orthorhombic TaO2F (space group No. 62); r²SCAN+rVV10; total spin moment: 0.00 μB per formula unit
orthorhombic MgFe2SiN4 (space group No. 31); r2SCAN; total spin moment: 0.00 μB per formula unit
imiterite Ag2HgS2; r2SCAN; total spin moment: 0.00 μB per formula unit
monoclinic AgSbTe (space group No. 12); r²SCAN+rVV10; total spin moment: 0.00 μB per formula unit
triclinic Y17FeZr6O36 (space group No. 1); r2SCAN; total spin moment: 1.00 μB per formula unit
tetragonal Ba2HfSi2O8 (space group No. 100); r2SCAN; total spin moment: 0.00 μB per formula unit
K2Sr2NCl3 (space group R-3m); r2SCAN; total spin moment: 0.00 μB per formula unit
hexagonal CrSbI (space group No. 187); r2SCAN (remark: another spin order may be lower); total spin moment: 3.37 μB per formula unit
monoclinic Ti3Mn8In (space group No. 8); r2SCAN; total spin moment: 0.00 μB per formula unit
A15 Nb3Au; r²SCAN+rVV10; total spin moment: 0.62 μB per formula unit
Li4Ni5O10 (space group C2/m); r2SCAN; total spin moment: 4.00 μB per formula unit
CrMoN2 (space group P-6m2); PBE (remark: not the ground state); total spin moment: 1.31 μB per formula unit
cubic Cs2RuCl6 (space group No. 225); r²SCAN+rVV10; total spin moment: 2.00 μB per formula unit
monoclinic NaSbSe2 (space group No. 15); r²SCAN+rVV10; total spin moment: 0.00 μB per formula unit
PmAlSi (space group I41md); r2SCAN (remark: 4f moments left out); total spin moment: 0.00 μB per formula unit
monoclinic K3MnSn2O7 (space group No. 15); r2SCAN; total spin moment: 0.00 μB per formula unit
monoclinic LiBO2 (space group No. 14); PBE; total spin moment: 0.00 μB per formula unit
orthorhombic K2Cu2SnTe4 (space group No. 42); r²SCAN+rVV10; total spin moment: 0.00 μB per formula unit
orthorhombic LiCrVCl6 (space group No. 34); PBE; total spin moment: 6.00 μB per formula unit
cubic NaThRuH6 (space group No. 216); PBEsol; total spin moment: 0.00 μB per formula unit
monoclinic Cu16Fe8Si7PSe32 (space group No. 5); r2SCAN (remark: the magnetic order is undecided); total spin moment: 0.00 μB per formula unit
hexagonal ThNi2Si (space group No. 194); r2SCAN; total spin moment: 0.00 μB per formula unit
tetragonal TmFePt6 (space group No. 123); r2SCAN (remark: 4f moments left out); total spin moment: 5.13 μB per formula unit
Ba3BiN (space group P63/mmc); r²SCAN+rVV10; total spin moment: 0.00 μB per formula unit
RuPt2Al4 (space group C2/m); r2SCAN; total spin moment: 0.37 μB per formula unit
MnV5B8 (space group C2); HSE06 (remark: another spin order may be lower); total spin moment: 3.28 μB per formula unit
tetragonal Zr4CrN5 (space group No. 87); LAK (remark: another spin order may be lower); total spin moment: 3.06 μB per formula unit
hexagonal LiBaBr3 (space group No. 176); HSEsol; total spin moment: 0.00 μB per formula unit
trigonal NaLiWCl6 (space group No. 163); r²SCAN+U; total spin moment: 0.00 μB per formula unit
rhombohedral La2CoNiO6 (space group No. 148); PBEsol; total spin moment: 2.08 μB per formula unit
hexagonal GdAgGe (space group No. 189); vdW-DF2; total spin moment: 7.00 μB per formula unit
monoclinic WP2; r2SCAN; total spin moment: 0.00 μB per formula unit